Simulation summary

According to r²SCAN+U, epsilon-FeHO2 has a volume of the unit cell (Z = 2) of 66.64 Å³.

According to SevenNet-l3i5 (machine-learned potential), trigonal O9Sr3Ta2Ti in #164 has a unit cell volume (Z = 1) of 196.9 Å³.

At the PET-MAD-S 1.6 (machine-learned potential) level, Ga4AlN2As3 in Imm2 shows a conventional cell volume of 345.7 Å³ and a number of atoms in the cell of 20.

At the r²SCAN level, HfZrN2O in I4mm shows a unit cell volume of 175.4 Å³, a number of formula units Z of 2 and a volume per atom of 17.54 Å³.

According to r²SCAN, tetragonal BeSe2Zn in #115 has a conventional cell volume of 79.54 Å³, a number of formula units Z of 1 and a volume per atom of 19.89 Å³.

At the r²SCAN level, VWMoMn in P42/mmc shows a unit cell volume (8 atoms) of 111.0 Å³ and a volume per atom of 13.87 Å³.

According to r²SCAN, Ti5WC6 in C2/m has a unit cell volume (24 atoms) of 242.9 Å³ and a volume per atom of 10.12 Å³.

According to r²SCAN+rVV10, chalcopyrite AlLiTe2 has a unit cell volume (16 atoms) of 474.6 Å³.

At the r²SCAN level, UBO4 in I41/amd shows a unit-cell volume (Z = 4) of 256.6 Å³ and a volume per atom of 10.69 Å³.

At the PET-OMAD-S+D3(BJ) (machine-learned potential) level, trigonal AsClTi in #156 shows a volume of the conventional unit cell of 55.35 Å³, a number of formula units Z of 1 and a volume per atom of 18.45 Å³.

According to PBE, PbSnO3 in P4mm has a volume of the unit cell (Z = 1) of 73.11 Å³.

At the r²SCAN level, LaAgF4 in P-6 shows a cell volume of 262.8 Å³ and a number of atoms in the cell of 18.